DFT results

Calculations on BaPd12Si6 in R-3m, #166 with DFT (r2SCAN) yield an E above hull of 10 meV atom⁻¹, an E_coh of 4.86 eV/atom, a DOS at the Fermi level of 0.46 per eV per atom, a bare linear specific-heat coefficient γb of 20.7 mJ/(mol K²) and a crystal density of 8.43 g/cc.